First-principles data

DFT (r2SCAN) run on La3Y2Si5 (Cmcm) finished: ΔEf = -0.84 eV atom⁻¹
hybrid DFT (HSE06) run on YLu (P-6m2), 1 + 1 superlattice finished: ΔEf = 0.00 eV atom⁻¹
DFT-PBEsol run on SrZrTi2O7 (C2, no. 5) finished: ΔEf = -3.21 eV atom⁻¹
DFT (r2SCAN) run on Y12Hf11WN24 (P-3m1, no. 164) finished: ΔEf = -1.90 eV atom⁻¹
DFT (r2SCAN) run on La2PtGe3 (P-3m1, no. 164) finished: ΔEf = -1.06 eV atom⁻¹
DFT (r2SCAN) run on CaCeO2Te (I4mm, no. 107) finished: ΔEf = -2.98 eV atom⁻¹
r2SCAN+rVV10 run on Ca2AgScTe4 (P2/m, no. 10) finished: ΔEf = -1.34 eV atom⁻¹
SevenNet-0 (machine-learned potential) run on SrAuBi (P63mc) (remark: doubtful) finished: ΔEf = -0.74 eV atom⁻¹
hybrid DFT (HSE06) run on Y3IrO6 (P2_1/c, no. 14) finished: ΔEf = -2.86 eV atom⁻¹
DFT (r2SCAN) run on In7Sn2 (P-31m) finished: ΔEf = 0.05 eV atom⁻¹
DFT (r2SCAN) run on CaNbVIr2 (I-4m2) finished: ΔEf = -0.50 eV atom⁻¹
DFT (r2SCAN) run on HfNb2O5 (P-1, no. 2) finished: ΔEf = -2.96 eV atom⁻¹